Calculated properties

[DFT-r2SCAN] Ag₂Cr₂RhS₆ (space group C2/m), at 300 K: size of cubic forces relative to harmonic forces in per cent for classical thermal motion = 18, 4ph percentage of the scattering rate of heat-carrying modes = 16, percentage of κ_lat carried by phonon coherences = 3
[r2SCAN+rVV10] CsZnNpTe₃ (space group Cmcm): Np atomic magnetic moment μ(Np) = 3.83 Bohr magnetons